1. monoclinic Mn2GaAl(AsO4)4 (space group C2): HSE06 conventional cell volume 743.0 Å³, number of formula units Z 2
2. Al2ZnGeO6 (space group R3): r2SCAN conventional cell volume (hexagonal axes, 30 atoms) 273.0 Å³
3. rhombohedral Tl2InTiCl6 (space group R-3): r2SCAN conventional cell volume (hexagonal axes) 882.0 Å³, number of formula units Z 3
4. Sc8NiZn2 (space group C2/m): r2SCAN conventional cell volume 456.5 Å³, number of formula units Z 2
5. MgTe (space group Fm-3m): r2SCAN+rVV10 conventional cell volume (8 atoms) 208.1 Å³
6. cubic Y2CaSe4 (space group Fd-3m): PET-OMAD-S (machine-learned potential) conventional cell volume 1666 Å³, number of formula units Z 8
7. tetragonal LiCu2SbS4 (space group I-42m): r2SCAN conventional cell volume (16 atoms) 321.5 Å³
8. Cs4Mn3Br12 (space group Im-3m): r2SCAN+U conventional cell volume (38 atoms) 1270 Å³
9. tetragonal Co2IrPd2 (space group I4/mmm): r2SCAN conventional cell volume (10 atoms) 134.6 Å³, volume per atom 13.46 Å³
10. trigonal SnNb3C2Ge2 (space group P3m1): PBE (remark: doubtful) conventional cell volume 143.4 Å³, number of formula units Z 1, volume per atom 17.93 Å³
11. Na2MgBeH6 (space group Fm-3m): r2SCAN conventional cell volume 365.6 Å³, number of atoms in the cell 40
12. LaCo2Ga2 (space group P4/nmm): r2SCAN conventional cell volume 170.1 Å³, number of formula units Z 2
13. cubic Sr2AgSb (space group Fm-3m): r2SCANh conventional cell volume (Z = 4) 500.9 Å³, volume per atom 31.31 Å³
14. rhombohedral Mg2NiCu3 (space group R-3m): PBEsol conventional cell volume (hexagonal axes) 244.5 Å³, number of formula units Z 3
15. monoclinic Na2Sb4O7 (space group C2/c): r2SCANh conventional cell volume 945.4 Å³, number of formula units Z 4
16. orthorhombic Mg3WP3 (space group Cmcm): PET-MAD-S 1.6 (machine-learned potential) conventional cell volume 529.5 Å³, number of formula units Z 4